At the r2SCAN meta-GGA level, ZnRuTeO6 in P4_2nm shows a conduction-band effective mass parallel to the ab plane of 2.7 m_e and an electron effective mass along the c axis of 23 m_e.
According to r2SCAN meta-GGA, Al2SbP in I-42d has a density of 3.49 g/cm³, a formation energy ΔEcp relative to the most competing phases of 39 meV atom⁻¹ and an atomization energy per atom of 3.75 eV per atom.
According to r2SCAN+U, Fr2CuCr4O14·2H2O in P-1 has a Cu spin moment magnitude (with SOC) of 0.70 Bohr magnetons and a total spin magnetization with SOC of 1.00 μB per formula unit.
According to HSE12s, RhSbSe in P2_13 (P = 10 GPa) has a wavenumber of the lowest-lying optical phonon at the Brillouin zone centre (negative if imaginary) of 111.3 cm-1.
At the RPA@PBEsol level, Mn2CoGa in P4/mmm (remark: doubtful: it includes the strain energy of another functional's geometry) shows a formation energy from the elements of -0.15 eV per atom.
According to r2SCAN meta-GGA, NASICON-type SrZr4(PO4)6 has an electronic contribution to the dielectric constant of 2.87, a phonon contribution to the static permittivity of 8.01, a refractive index (RI) of 1.69, a Δn of 0.009, a sub-gap reflectivity R of 0.066 and an electronic contribution to the polarizability of 47.4 Å³ per formula unit.
According to r2SCAN meta-GGA, barium superoxide in C2/c (remark: has imaginary modes; without LO-TO splitting) has an ω_max(Γ) of 1260 cm-1.
According to HSE06 hybrid DFT, Y substituting for Ta in theta-TaN in P-6m2 (1 in 18) has a substitutional energy of 2.33 eV.
At the r2SCAN meta-GGA level, Sr2LaOsO6 in P2_1/c shows a volume per atom of 14.8 Å^3/atom.
According to HSE06 hybrid DFT, BiFe6O2(PO4)6 in Pm has a largest sphere-integrated Fe moment magnitude of 3.99 Bohr magnetons and a largest sphere-integrated O moment magnitude of 0.15 Bohr magnetons.
At the HSE06 hybrid DFT level, ScAgGa in P-6m2 shows a wavenumber of the lowest-lying optical phonon at the Brillouin zone centre (negative if imaginary) of 94.51 cm-1.
In experiments on unstrained MgSe (zinc blende, F-43m), the band gap is 4.05 eV (300 K). According to HSE06 hybrid DFT, zinc-blende MgSe in F-43m (+2.25% biaxial strain in the (111) plane) has a calculated lowest direct bandgap of 3.344 eV, a strain energy per atom of 7.252 meV atom⁻¹ and an average in-plane stress (σxx + σyy)/2 (tensile > 0) of 1.966 GPa.
At the HSE06 hybrid DFT level, ordered Rb0.5K0.5InTe2 in I422 shows a calculated smallest valence-to-conduction band separation at the same k-point of 2.08 eV, a calculated band-gap energy (incl. SOC) of 1.58 eV and a calculated SOC-corrected minimum direct gap of 2.06 eV.
According to r2SCAN+rVV10, C2H10BGa in P212121 has an occupied C 2p band center relative to the valence band maximum of -2.43 eV, a H 1s PDOS per atom integrated over occupied states of 0.9 and an occupied H 1s band center relative to the valence band maximum of -3.99 eV.
According to HSE06 hybrid DFT, Pt2SnO6 in C2/m has an electronic contribution to the dielectric constant of 5.50, a refractive index (RI) of 2.35, a Δn of 0.876, a sub-gap reflectivity R of 0.162 and an electronic contribution to the polarizability of 15.5 Å³ per formula unit.
According to r2SCAN+rVV10, CuZn2GaTe4 in I-42m has a total magnetic moment per atom of 0.00 Bohr magnetons per atom.
At the r2SCAN meta-GGA level, Ba2LuCu3O6 in P4/mmm shows a Néel point of 221 K, a TMF of 379 K, a Curie-Weiss temperature θCW of -330 K, a magnon energy bandwidth of 453 meV, a speed of the fastest magnons of 140 km/s and a spin-wave velocity along the slowest direction of 7.2 km/s.
At the r2SCAN meta-GGA level, Hf2NiPdCu2Ga2 in P-4m2 shows a density of states at the Fermi level with spin-orbit coupling of 0.33 per eV per atom.
According to r2SCAN+D3(BJ), Th3S3H3IBr2 in Cm has a density of 6.245 g/cm³, a nearest-neighbor distance averaged over all atoms of 2.616 Å, a lattice parameter along the a axis of 6.962 Å, a lattice parameter b of 12.06 Å, a lattice parameter c of 7.231 Å and a lattice angle β of the conventional cell of 108.6 degrees.
At the r2SCAN meta-GGA level, Nb2Rh3Pd3 in Pmmm shows an imaginary part of the dielectric constant due to interband transitions at 3 eV of 33 and an imaginary part of the dielectric constant due to interband transitions at 5 eV of 7.5.
According to r2SCAN meta-GGA, LaAu4Ge2 in Cmmm has a formation energy from the elements of -0.46 eV per atom.
At the r2SCAN meta-GGA level, Cu2Nb8O21 in C2/m shows a directionally averaged linear thermal expansion coefficient αL at 100 K of 1.7 ppm/°C, a directionally averaged linear thermal expansion coefficient αL at 200 K of 3.8 ppm/°C, a directionally averaged linear thermal expansion coefficient αL at 300 K of 5.1 ppm/°C, a directionally averaged linear thermal expansion coefficient αL at 400 K of 5.7 ppm/°C, a directionally averaged linear thermal expansion coefficient αL at 500 K of 6.1 ppm/°C and a directionally averaged linear thermal expansion coefficient αL at 700 K of 6.5 ppm/°C.
According to r2SCAN meta-GGA, iridium(IV) oxide in Pa-3 has an average net Bader charge per Ir atom of 1.82 e and an average net Bader charge per O atom of -0.91 e.
According to r2SCAN+rVV10, TlNpSe2Cl in P2_1/m has an electric field gradient Vzz at Tl of -3.80 ×10²¹ V/m², a ηQ(Tl) of 0.33, an electric field gradient Vzz at Cl of 4.37 ×10²¹ V/m², a ηQ(Cl) of 0.25, an absolute value of the nuclear quadrupole coupling constant of chlorine of 8.64 MHz and a highest nuclear quadrupole resonance frequency of chlorine of 4.36 MHz.